1. strontium cobaltite (SrCoO$_3$) (R$\bar{3}$m): r2SCAN+U strongest Raman line efficiency 0 ×10⁻⁹ per cm per sr, total Raman efficiency 0 ×10⁻⁹ per cm per sr